First-principles data

Compound	Symmetry	System	Functional	Remark	Result
ordered CdTe₀.₂Se₀.₈	P3m1	-	r2SCANh	-	net moment 0.00 μB/atom
YAlO₃	Pnma	p-type transport	r2SCAN with spin–orbit coupling	-	Seebeck coefficient at 900 K (doping 1e+18 per cm³) 858 μV/K; Seebeck coefficient at 900 K (doping 1e+19 per cm³) 660 μV/K; Seebeck coefficient at 900 K (doping 1e+20 per cm³) 462 μV/K; Seebeck coefficient at 900 K (doping 1e+21 per cm³) 268 μV/K
AuBi2Sb	R-3m	(10-10) surface, 3.7 Å film	r2SCAN meta-GGA	doubtful	density of states within about 0.2 eV of the Fermi level 0.430 states/eV per atom
Li₂CePrO₂Se₂	P4mm	-	r2SCAN meta-GGA	-	energy of formation -2.61 eV/atom
Sc₂CoRu	P4/mmm	-	r2SCAN meta-GGA	-	nearest neighbours (Sc–Co) 2.75 Å; nearest neighbours (Sc–Ru) 2.75 Å
β-Na₂U₂O₇	-	-	r2SCAN+rVV10	-	volume 14.3 Å³/atom
AlTaO₄	Pbcn	p-type transport	r2SCAN with spin–orbit coupling	-	highest power factor over relaxation time (300 K) 16 ×10¹⁰ W/(m K² s); highest power factor over relaxation time (600 K) 30 ×10¹⁰ W/(m K² s); highest power factor over relaxation time (900 K) 39 ×10¹⁰ W/(m K² s)
K₄Co(PO₄)₂	C2/m	-	r2SCAN+U	-	other spins edge below the valence band top 0.02 eV; other spins edge above the conduction band bottom 1.40 eV
BiSiTe₃	R-3	-	r2SCAN+rVV10	-	rms displacement along one axis at 0 K (Bi) 0.039 Å; rms displacement along one axis at 0 K (Si) 0.052 Å; rms displacement along one axis at 0 K (Te) 0.043 Å
CsCr(NH₃)₆(ClO₄)₂Cl₂	R-3	-	HSE06 hybrid DFT	-	sizes of the largest moments within atomic spheres (Cr) 2.57 μB
Zn₂RhF₈	C2/m	-	r2SCAN meta-GGA	-	energy of formation -2.14 eV/atom
Ti₆AuIn	Pm-3	-	r2SCAN meta-GGA	-	states at Fermi level with spin-orbit coupling 0.94 per eV per atom
Ba₃ThSe₇	Imm2	absolute temperature 300 K	r2SCAN+rVV10	-	frequency below which heat is carried (50%) 32 cm-1; frequency below which heat is carried (90%) 82 cm-1
Ba3ZnNb2O9	P-3m1	-	HSE06 hybrid DFT	-	computed band gap 4.35 eV
La₄SiSbN	Cmcm	-	r2SCAN+rVV10	-	shear modulus 27.3 GPa; Young's modulus 72.0 GPa; Poisson ratio 0.32; density 6.00 g/cm³; hydrostatic bulk modulus 66.4 GPa; universal anisotropy index 0.75
C₁₁H₁₃NO₃	P-1	-	r2SCAN+rVV10	-	energy above hull 130 meV/atom; cohesive energy 4.90 eV/atom; density 1.43 g/cm³